Simulation summary

With DFT-PBEsol, we obtain for RhAl3S6 (space group R-3) (+1.6% uniaxial strain along [0001], other dimensions held) (remark: without LO-TO splitting) a highest Γ-point phonon frequency of 392 cm^-1. With DFT-r2SCAN, we obtain for HfTa2Nb (space group Immm) a 450 nm reflectance of 43 %, a 550 nm reflectance of 45 %, a 633 nm reflectance of 65 % and a 650 nm reflectance of 68 %. With r2SCAN+rVV10, we obtain for In2Zn2S5 (space group R3m) a zinc 3d occupation number per atom of 10, a VBM-referenced center of mass of the occupied Zn 3d partial DOS of -6.85 eV, an indium 5s occupation number per atom of 0.9, a VBM-referenced center of mass of the occupied In 5s partial DOS of -7.47 eV, an indium 5p occupation number per atom of 1.5 and a sulfur 3p occupation number per atom of 4.9. With DFT-r2SCAN, we obtain for Hf4NbC4 (space group I4/m) an interband contribution to ε2 at 0.5 eV of 44, an interband contribution to ε2 at 0.75 eV of 23, an interband contribution to ε2 at 1 eV of 24, an interband contribution to ε2 at 1.25 eV of 22, an interband contribution to ε2 at 1.5 eV of 15 and an interband contribution to ε2 at 2 eV of 17. Calculations on PbGe3 (space group P-4m2) (biaxial ε∥ = +1%, (110) plane) with DFT-HSE06 yield an average DOS within approximately ±0.2 eV of the Fermi level of 0.047 states/eV per atom. Calculations on In2RhZr (space group I4/mmm) with DFT-r2SCAN yield a C_abs/V of a small sphere in water (400–700 nm) of 12 μm²/μm³ and a C_abs/V of a small sphere in water (700–1350 nm) of 3.8 μm²/μm³. Calculations on RhRu2Zr4 (space group R-3m) with DFT-r2SCAN yield a compression modulus of 154 GPa. With DFT-PBEsol, we obtain for Ca3RhC4 (space group C2/m) a lowest Γ-point phonon frequency excluding acoustic modes (imaginary reported as negative) of 65.96 cm^-1. With rMS-RPBEl, we obtain for Ga3Hg4MgCa2 (space group P-4m2) (remark: doubtful: it includes the strain energy of another functional's geometry) a formation energy per atom of -0.38 eV atom⁻¹. With DFT-r2SCAN, we obtain for Y3Al (space group Pmmn) a V/N of 27.5 A^3/atom. Calculations on SrMg2Bi2 (space group I4/mmm) with GW (G₀W₀@r2SCAN) yield a computed lowest direct bandgap of 0.747 eV. Calculations on MnCs2F6 (space group Fm-3m) with r2SCAN+U yield a formation energy per atom of -2.95 eV atom⁻¹. With r2SCAN+rVV10, we obtain for MgMo2O7 (space group P21/c) a ρ_calc of 3.65 g/cm^3, a ΔE vs. competing phases of 34 meV per atom and an E_coh of 5.70 eV atom⁻¹. Calculations on Rh8NiLa3 (space group R-3m) with DFT-r2SCAN yield a ρ_calc of 10.1 g/cm^3. With r2SCAN+rVV10, we obtain for pentatitanium trisilicide (10-10) (P6_3/mcm)/indium sulfide (001) (I4_1/amd) (remark: this method failed a lab check: work of separation) an interface separation energy of 2.84 J m⁻². With r2SCAN+rVV10, we obtain for C7H20ClO2PSi2 (space group P-1) a mean Bader charge on hydrogen atoms of 0.06 e, a mean Bader charge on silicon atoms of 2.91 e, a mean Bader charge on carbon atoms of -0.98 e, a mean Bader charge on phosphorus atoms of 3.40 e, a mean Bader charge on oxygen atoms of -1.49 e and a mean Bader charge on chlorine atoms of -0.65 e.